First-principles data

Cs2Na2Mg4As3P (#107)
functional: GGA-PBEsol
volume of the unit cell (24 atoms): 667.0 Å³